First-principles data

r2SCAN predicts that RhSnS (space group P21/c, no. 14) has an electron band mass of 2.20 m0.

PBEsol predicts that the Sb_P defect (site 2 of 3) in Y2RuNi3P4 (space group P-4m2, no. 115) (site fraction 1/16) has a substitution energy E_sub of 2.25 eV.

r2SCAN+SOC gives the Ga_Al defect (next to 6 Al, 2 Ir and 5 Pd) in IrPd3Al4 (space group R3, no. 146) (site fraction 1/16) an electronic DOS in a window of about ±0.4 eV centered on the Fermi energy of 0.366 states/eV per atom.

DSH predicts that Sc2SbAsO6 (space group R3m, no. 160) has a calculated energy band gap of 6.22 eV.

r2SCAN gives Ti2Ir9Zn (space group P4/mmm, no. 123) a N(EF) including spin-orbit coupling of 0.91 per eV per atom and a cohesive energy with SOC of 6.20 eV/atom.

WC gives Ca4BiS2Cl (space group I4/mmm, no. 139) an E_form of -1.87 eV/atom.

r2SCAN+U gives K2MnU3O11 (space group R-3c, no. 167) a F_vib including zero-point energy at 50 K of 55 meV per atom, a F_vib including zero-point energy at 100 K of 53 meV per atom, a F_vib including zero-point energy at 200 K of 40 meV per atom, a F_vib including zero-point energy at 298 K of 19 meV per atom, a F_vib including zero-point energy at 600 K of -83 meV per atom and a F_vib including zero-point energy at 1000 K of -275 meV per atom.

r2SCAN gives Ti3VC4 (space group I4/mmm) an ε2^inter(3 eV) of 19 and an ε2^inter(5 eV) of 11.

r2SCAN predicts that LaGaSi (space group I41md) has a reflectivity at 450 nm of 45 %, a reflectivity at 550 nm of 45 %, a reflectivity at 633 nm of 51 % and a reflectivity at 650 nm of 52 %.

r2SCAN predicts that RbSrCuF6 (space group Imma, no. 74) has a ΔE_hull of 21 meV per atom, a crystal binding energy relative to isolated atoms of 4.16 eV/atom and a calculated density of 4.00 g/cm³.

r2SCAN+rVV10 gives amorphous In2O3-Ga2O3-ZnO-Al2O3 (32.1 mol% Ga2O3, 16.5 mol% ZnO and 5.5 mol% Al2O3, balance In2O3) (remark: a learned potential made the glass; this method failed its lab check; its conductivities tend to be low) a κAF(300 K) of 0.745 W m⁻¹ K⁻¹ and a Dth at 300 K of 0.302 mm²/s.

r2SCAN+rVV10 gives KAlSiS4 (space group I-4, no. 82) (absolute temperature 300 K) a median vg (heat carriers, lowest-κ direction) of 1.6 km/s and a median lifetime of heat-carrying phonons along the direction of lowest thermal conductivity of 1.1 ps.